First-principles data

crystal & space group & system & theory & remark & result \\
\hline
SrMg2In9 & P4/mmm & - & r2SCAN meta-GGA & - & bulk modulus 42 GPa \\
titanium vanadium oxide Ti$_{2}$VO$_{5}$ & Cmcm & - & r²SCAN+U & - & elastic constant (C44) 88.8 GPa; elastic constant (C55) 78.1 GPa; elastic constant (C66) 47.3 GPa \\
RuIrBi$_{6}$ intermetallic & C2/m & - & r²SCAN+rVV10 & - & nearest neighbours (Ru–Bi) 2.69 Å; nearest neighbours (Ir–Bi) 2.71 Å \\
ordered Hf$_{0.25}$Zr$_{0.75}$N & Pm-3m & - & r2SCAN meta-GGA & - & net magnetic moment 0.00 μB per atom \\
YMg$_{5}$Pt$_{6}$ intermetallic & P2/m & - & r2SCAN meta-GGA & - & colour CIELAB (L*) 83; colour CIELAB (a*) -1; colour CIELAB (b*) 6; colour CIELAB (C*) 6 \\
sodium actinium gold oxide NaAc$_{4}$AuO$_{8}$ & Cmmm & - & r2SCAN meta-GGA & - & field gradient Vzz (Na) 3.58 ×10²¹ V/m²; field gradient's asymmetry (Na) 0.01; quadrupole coupling size (Na) 9.01 MHz; highest NQR line (Na) 4.50 MHz \\
Al$_{2}$Ge$_{2}$O$_{7}$ & C2/c & holes & r²SCAN+SOC & The holes are so heavy that they may hop rather than move in bands, which the calculation assumes & Seebeck coefficient at 600 K (doping 1e+18 per cm³) 804 μV/K; Seebeck coefficient at 600 K (doping 1e+19 per cm³) 606 μV/K; Seebeck coefficient at 600 K (doping 1e+20 per cm³) 408 μV/K; Seebeck coefficient at 600 K (doping 1e+21 per cm³) 214 μV/K \\
magnesium nickel silicide Mg$_{5}$Ni$_{6}$Si & Immm & - & r2SCAN meta-GGA & - & states at the Fermi level per eV per atom of its element (Ni 3d) 0.70; states at the Fermi level per eV per atom of its element (Si 3p) 0.41 \\
cobalt palladium zirconium oxide CoPd$_{2}$ZrO$_{6}$ & Imma & - & r²SCAN+U & the magnetic order is undecided & net magnetic moment 0.11 μB per atom \\
Zr2Se & Pnnm & at 600 K & r2SCAN meta-GGA & - & frequency below which heat is carried in 100 nm grains (50%) 84 cm-1; frequency below which heat is carried in 100 nm grains (90%) 151 cm-1 \\
ordered Ga$_{0.5}$Al$_{1.5}$O$_{3}$(10-11) & R-3 & top layer AlO, then O and AlO, from the bulk band edges & HSE06 hybrid DFT & - & surface electron affinity 1.25 eV \\
Pd$_{3}$PtAu intermetallic & P2$_{1}$/c & - & r2SCAN meta-GGA & - & net magnetic moment 0.27 μB per atom \\
hafnium molybdenum tungsten nitride Hf$_{3}$MoW$_{2}$N$_{6}$ & R32 & - & HSE06 hybrid DFT & - & calculated band gap 0.00 eV \\
V$_{0.233}$Ta$_{0.767}$B & Cmcm & random-alloy phase & r2SCAN meta-GGA & - & volume 10.8 Å³ per atom \\
BaYb2NiO5 & Immm & (100) surface, 5.5 Å film & DFT (PBEsol) & doubtful: the cells may be in different spin or electronic states, so their differences needn't come from the stated change; 4f levels left out & surface electron affinity 2.91 eV \\
NaBaCeCl6 & P-31c & - & r²SCAN+U & - & formation energy -2.60 eV per atom \\
barium scandium tungsten oxide Ba$_{2}$ScWO$_{6}$ & R-3m & - & r²SCAN+U & - & formation energy -3.18 eV per atom \\
Na2CdSnCl6 & R3 & - & HSE06 hybrid DFT & - & calculated band gap 3.77 eV \\
Y5Pt2 & C2/c & (20-1) surface & r2SCAN meta-GGA & - & work function 3.27 eV \\
C$_{13}$H$_{14}$BN$_{3}$O & P1 & - & r²SCAN+rVV10 & - & elastic constant (C11) 17.8 GPa; elastic constant (C12) 7.3 GPa; elastic constant (C13) 7.4 GPa; elastic constant (C22) 21.7 GPa; elastic constant (C23) 6.5 GPa; elastic constant (C33) 20.7 GPa \\
gadolinium yttrium oxide GdYO$_{2}$ & P6$_{3}$/mmc & - & r2SCAN meta-GGA & - & electrons per atom (filled shells, Gd 5d) 1.8; band centre from the Fermi level (filled shells, Gd 5d) -2.39 eV; electrons per atom (filled shells, Gd 4f) 7.0; band centre from the Fermi level (filled shells, Gd 4f) -5.49 eV; electrons per atom (filled shells, Y 4d) 1.2; band centre from the Fermi level (filled shells, Y 4d) -5.53 eV \\
titanium cobalt zinc germanide TiCo$_{2}$ZnGe$_{2}$ & P-3m1 & - & r2SCAN meta-GGA & - & resistivity times mean free path, ρλ (along c) 11.83 10⁻¹⁶ Ω m² \\
YNiCu$_{2}$Zn intermetallic & Imm2 & - & r2SCAN meta-GGA & - & interband ε2 (0.5 eV) 89; interband ε2 (0.75 eV) 78; interband ε2 (1 eV) 31; interband ε2 (1.25 eV) 21; interband ε2 (1.5 eV) 19; interband ε2 (2 eV) 15 \\
yttrium nickel germanide YNi$_{3}$Ge$_{3}$ & P4/nmm & - & r2SCAN meta-GGA & - & calculated band gap 0.00 eV \\
Co (0001)/zircon-type ZrSiO$_{4}$ (101) interface & - & - & r²SCAN+rVV10 & - & spacing 2.17 Å \\
SrAl$_{4}$O$_{7}$ (strontium dialuminate) & C2/c & (001) surface plane, top layer O, then O and O & r2SCAN meta-GGA & - & outer atoms move out from slab middle (O) -0.23 Å \\
YNb$_{2}$Ir$_{2}$ intermetallic & I4/mmm & - & r2SCAN meta-GGA & - & interband ε2 (0.5 eV) 30; interband ε2 (0.75 eV) 26; interband ε2 (1 eV) 23; interband ε2 (1.25 eV) 18; interband ε2 (1.5 eV) 18; interband ε2 (2 eV) 18 \\
Ba2V3O9 & P21 & Se substituting for O (site 9 of 9), 1 in 18 & r2SCAN meta-GGA & - & net spin moment of the cell 2 μB; largest spin moment on one atom 0.774 μB \\
strontium tin fluoride Sr$_{2}$SnF$_{8}$ & C2/m & - & DFT (PBEsol) & - & mean electron effective mass 0.75 electron masses \\
C11H18O3 & P21 & - & r²SCAN+rVV10 & - & mean Bader charge (C) 0.23 e; mean Bader charge (H) 0.06 e; mean Bader charge (O) -1.19 e \\
Ti$_{2}$VRh intermetallic & P4/mmm & - & r2SCAN meta-GGA & - & mean spins with what they induce (V) 1.2 μB \\
VCr$_{2}$ intermetallic & Cmcm & - & r2SCAN meta-GGA & - & log moment slope with log volume 2.93; hydrostatic bulk modulus 115 GPa \\